First-principles data

Compound, Symmetry, System, Functional, Remark, Result
CdLa₂, #63, -, PBEsol, -, volume 30.8 Å³ per atom
barium metatantalate, #55, conduction electrons, HSE06 with spin–orbit coupling, -, maximum S²σ/τ at 300 K for abs(S) ≥ 100 μV/K 7.8 ×10¹⁰ W/(m K² s)
La3GaN, Cmcm, -, r²SCAN+rVV10, -, n(La 5d) per atom summed over filled states 1.9; occupied La 5d band center relative to the Fermi level -1.67 eV; n(La 4f) per atom summed over filled states 0.1; occupied La 4f band center relative to the Fermi level -1.71 eV; n(Ga 4s) per atom summed over filled states 1.2; occupied Ga 4s band center relative to the Fermi level -5.75 eV
PbTi₃O₇, #11, -, r2SCAN, -, n(Pb 6s) per atom summed over filled states 1.8; VBM-referenced center of mass of the occupied Pb 6s partial DOS -5.27 eV; n(Pb 6p) per atom summed over filled states 0.9; VBM-referenced center of mass of the occupied Pb 6p partial DOS -3.31 eV; n(Ti 3d) per atom summed over filled states 1.9; VBM-referenced center of mass of the occupied Ti 3d partial DOS -3.81 eV
cesium borohydride, #216, -, PET-MAD-S 1.6 (machine-learned potential), -, volume 16.5 Å³ per atom
DyAl₃, #166, -, r2SCAN, 4f levels left out, calculated VBM–CBM gap 0.00 eV
Y₄Hf₃O₁₂, #2, -, r²SCAN shifted to the HSE06 gap, -, direct absorption onset at α = 1 μm⁻¹ 6.20 eV; calculated optical absorption onset relative to E_g 0.08 eV; direct absorption onset at α = 10 μm⁻¹ 6.73 eV; α at 589 nm (direct transitions only) 0.00 per μm; ideal solar cell efficiency for a 0.5 μm thick absorber with direct absorption only 0.0 %
MnPt6Ga, P4/mmm, -, r2SCAN, -, avg. Bader vol. (Mn) 9.6 Å^3; avg. Bader vol. (Pt) 16.6 Å^3; avg. Bader vol. (Ga) 10.2 Å^3
calcium orthoborate, #167, conduction electrons, r²SCAN with spin–orbit coupling, -, peak thermoelectric power factor per relaxation time at 300 K 3.2 ×10¹⁰ W/(m K² s); peak thermoelectric power factor per relaxation time at 600 K 8.6 ×10¹⁰ W/(m K² s); peak thermoelectric power factor per relaxation time at 900 K 16 ×10¹⁰ W/(m K² s)
NpNbO4, C2/c, -, r²SCAN shifted to the HSE06 gap, -, "n (λ = 589 nm, E at 17° to c) 2.36; refractive index n along [010] at λ = 589 nm 2.75; n(589 nm) at 57° from the a axis 3.10"
Ca₂Cu₇Al, #115, -, r2SCAN, -, V_zz(Ca) 1.27 ×10²¹ V/m²; calcium electric field gradient (EFG) asymmetry parameter 0.31; modulus of the calcium nuclear quadrupole coupling e²Qq/h 1.25 MHz; maximum calcium nuclear quadrupole resonance (NQR) frequency 0.265 MHz; V_zz(Al) -0.88 ×10²¹ V/m²; aluminum electric field gradient (EFG) asymmetry parameter 0.00
Sc₂ZrGa₂, -, "film, in (101) orientation,, thickness ≈ 12 Å, indices referred to the ordered cell", PBEsol, -, electron work function 3.50 eV
potassium hexaiodotechnetate(IV), #14, -, r²SCAN+rVV10, -, elastic modulus c46 1.9 GPa
Co₃TeO₈, #166, -, r²SCAN+U+rVV10, -, fraction of incident sunlight absorbed by an opaque specimen 81 %; visible light transmission (VLT) through a 10 nm film 87 %; energy width ΔE of the hyperbolic window 0.00 eV; mean imaginary dielectric constant ε₂ due to interband transitions at wavelengths of 800 to 2500 nm 2.0
RbK₂PuF₆, #14, -, r²SCAN+U, -, net magnetization 0.28 T
CuMnSe₄, #14, -, r2SCAN, -, ρλ along the worst axis 33.0 ×10⁻¹⁶ Ω m²; current spin polarization 70 %